Calculated properties

| compound | symmetry | method | maximum spin moment within an atomic sphere [Bohr magnetons] | lab value |
|---|---|---|---|---|
| beta-Ni2As2O7 | C2/m | r2SCAN+U | 1.73 | - |
| Mn2EuO3 | P-3m1, no. 164 | r2SCAN+U | 6.57 | - |
| NpAc2Tl3S6 | C2/m, no. 12 | r2SCAN+rVV10 | 3.63 | - |
| IrCoZr2 | Amm2, no. 38 | r2SCAN | 1.08 | - |
| TcCs2I5Cl | I4mm, no. 107 | r2SCAN+rVV10 | 2.10 | - |
| V3Mn2Ga2 | R-3m | r2SCAN | 2.88 | - |
| In2GaVO6 | R3 | r2SCAN+U | 1.54 | - |
| Ga4Ni3MnY2 | P-4m2, no. 115 | r2SCAN | 3.66 | - |
| LaCo2Sn2 | C2/m | r2SCAN | 1.68 | - |
| GaCr6Si | Pm-3, no. 200 | r2SCAN | 1.89 | - |
| Zn2PtTi2 | I4/mmm, no. 139 | r2SCAN | 0.73 | - |
| V2TiO6 | Cm, no. 8 | r2SCAN+U | 0.78 | - |
| iron thioaluminate | I-4, no. 82 | r2SCAN | 3.32 | - |
| Pt6FeZr | P4/mmm, no. 123 | r2SCAN | 3.66 | - |
| perovskite rubidium cobalt trifluoride | - | r2SCAN+U | 2.64 | RbCoF3 (phase not stated): ordered moment 3 μB (for Co, 4.2 K) |
| Pt12FeMg3 | P4/mmm, no. 123 | r2SCAN | 3.55 | - |